DFT results

- NdKP₄O₁₂ in P2₁, #4: r²SCAN0 (remark: 4f moments left out) magnetic moment 0.00 μB/atom
- Pd6S in P21/c: r²SCAN magnetic moment 0.00 μB/atom